Computed values

compound & symmetry & case & method & electrical resistivity at 300 K [micro-ohm cm] & lab value \\
\hline
UHf$_3$C$_4$ & I4/mmm, No. 139 & - & PBEsol & 15.7 & - \\
alpha-Mg & - & +3% biaxial strain in the (0001) plane & PBEsol & 4.5 & unstrained Mg (hcp, P63/mmc): resistivity = 4.46 μΩ cm (273 to 293 K) \\